Calculated properties

At the r2SCAN+rVV10 level, MgGa2Br8 in C2/m shows a quadrupole coupling size (Ga) of 16.3 MHz and a highest NQR line (Ga) of 8.67 MHz.